According to r2SCAN+rVV10, LuHCl2 (P63/mmc) has an electrons per atom (filled shells, Lu 5d) of 1.9, an electrons per atom (filled shells, Lu 4f) of 14, a band centre from the valence band top (filled shells, Lu 4f) of -3.24 eV, an electrons per atom (filled shells, H 1s) of 1.2, a band centre from the valence band top (filled shells, H 1s) of -2.57 eV and an electrons per atom (filled shells, Cl 3p) of 5.3.
At the r2SCAN+U level, Ni9 O13 Zn2 (C2/m) shows a spin polarisation of current of 50 %.
At the r²SCAN level, GdCu3O3 (R-3c) shows a largest atomic moment of 6.87 μB, a magnetisation of 0.00 T and a lead of parallel spins over the best other order of -1 meV per magnetic atom.
According to r²SCAN, Ba2CuOsO6 (I4/mmm) has a density of 7.78 g/cm³, an energy above competing phases of 16 meV/atom, a cohesive energy of 5.26 eV/atom and a states at Fermi level of 0.60 per eV per atom.
According to HSE06, hydrogen at an interstitial site adjacent to phosphorus incorporated on the silicon sublattice (Hᵢ–P_Si) in Hf1 O4 Si1 (I4₁/amd) has a transition level above valence band (+2/0) of 4.23 eV, a transition level below conduction band (+2/0) of 3.01 eV, a transition level above valence band (0/-2) of 6.00 eV and a transition level below conduction band (0/-2) of 1.24 eV.
At the r2SCAN+rVV10 level, S3 Sb2 (C2/m) (at a temperature of 300 K) shows a median speed (heat carriers along the best direction) of 1.9 km/s and a median lifetime (heat carriers along the best direction) of 6.0 ps.
According to r2SCAN + spin-orbit coupling, Zr3FeN (Cmcm) has a magnetic anisotropy constant of 0.52 MJ/m³ and a magnetic anisotropy energy of 0.26 meV per magnetic atom.
According to QSGW, Al1 In1 O3 (R3c) (biaxial ε∥ = -2%, (101̄0) plane) has a calculated band gap of 5.5 eV.
At the r2SCAN+rVV10 level, C12H12AgN5O5S (P-1) shows a formation energy of -0.2 eV per atom.
At the r²SCAN level, P4 Si1 Sn1 Zn2 (I4̄) shows a net magnetic moment of 0.0 μB per atom.
According to r2SCAN+rVV10, Ga1 I6 Re1 (P1̄) has a density of 5.09 g/cm³, an energy above competing phases of 26 meV/atom and a cohesive energy of 2.75 eV/atom.
According to r2SCAN+rVV10, Ag2 I4 Li1 Na1 (I4̄) has a calculated band gap of 3.0 eV.
At the r²SCAN level, Cu1 Ge1 O3 (Pbam) shows an electron density of states mass of 15 m_e, an effective density of conduction states at 300 K of 1.5e+21 per cm³, a distance to the next conduction band of its spin of 0.00 eV, a hole mass of 10 m_e, a hole density of states mass of 7.6 m_e and an effective density of valence states at 300 K of 5.2e+20 per cm³.
At the r2SCAN with HSE06 band edges level, a germanium self-interstitial (Geᵢ) in MgGeO₃ ilmenite (remark: further charges may be stable) shows a unpaired electrons (charge +4) of 0.00, a unpaired electrons (charge +1) of 1 and a unpaired electrons (charge 0) of 0.00.
According to r²SCAN, Mg22 Y7 (R3m) has a density of 2.61 g/cm³, a cohesive energy of 2.33 eV/atom and a states at Fermi level of 0.696 per eV per atom.
At the BEEF-vdW level, MgCd2HgSSe3 (Pm) (remark: without LO-TO splitting) shows a highest zone-center phonon frequency of 298 cm⁻¹.
At the HSE06 level, CdCrO3 (P-1) shows a sizes of the largest moments within atomic spheres (Cr) of 1.70 μB.
According to r²SCAN, ScZrSi (P-62m) has a quadrupole coupling size (Zr) of 5.43 MHz and a highest NQR line (Zr) of 1.52 MHz.
At the a fit to the RPA's screening (on r2SCAN's bands) level, Mo2 O35 V2 W8 (P1) shows an inverse range of the screening of 1.30 Å⁻¹.
According to strained cells' stresses (r2SCAN+rVV10), RbPSe3 (P3121) has a longitudinal modulus, as AMSET was given it of 28 GPa.
At the r²SCAN level, Sc5CS5 (C2/m) shows an interband ε2 (0.5 eV) of 2.9, an interband ε2 (0.75 eV) of 1.8, an interband ε2 (1 eV) of 1.4, an interband ε2 (1.25 eV) of 1.8, an interband ε2 (1.5 eV) of 0.85 and an interband ε2 (2 eV) of 3.3.
At the r²SCAN level, the (210) rocksalt InAs surface shows a work function of 4.6 eV. Experimentally, InAs (F-43m) has a work function of 5.07 eV.
At the r2SCAN+U level, Ga1 O5 Sc2 Ti1 (Pm) shows a density of 4.04 g/cm³, an energy above competing phases of 179 meV/atom and a states at Fermi level of 0.15 per eV per atom.
According to r²SCAN, Al1 Ga2 N5 Sc2 (R3m) (under 12 GPa pressure) has a volume of 10 Å³ per atom.
At the r²SCAN level, the (111̄) Ni3 Pt7 surface (C2/m) shows a surface energy of 2.0 J/m².
At the HSE06 level, B2 Ca1 O4 (C2/c) shows a calculated least direct gap of 7.31 eV.
According to r²SCAN, Ir1 O6 Ru1 Sr1 (P312) has an energy above hull of 14 meV/atom, a cohesive energy of 5.11 eV/atom, a density of 6.35 g/cm³ and a formation energy with spin-orbit coupling of -1.537 eV/atom.
At the r²SCAN level, Hf3Mn2Si4 (C2/m) shows a calculated band gap with spin-orbit coupling of 0.00 eV.
At the r²SCAN level, Ca1 Pt2 Zn2 (I4/mmm) shows an interband ε2 (0.5 eV) of 55, an interband ε2 (0.75 eV) of 36, an interband ε2 (1 eV) of 35, an interband ε2 (1.25 eV) of 33, an interband ε2 (1.5 eV) of 28 and an interband ε2 (2 eV) of 16.
According to r²SCAN, F8 Hg1 Ra2 (Immm) has a states at Fermi level with spin-orbit coupling of 0.59 per eV per atom.
According to r²SCAN, Cu2 Mg1 Zn3 (P6₃/mmc) has a colour CIELAB (L*) of 87, a colour CIELAB (a*) of 2, a colour CIELAB (b*) of -5 and a colour CIELAB (C*) of 5.
At the r²SCAN level, Hf2 Mo1 (I4/mmm) shows a net magnetic moment of 0.2 μB per atom.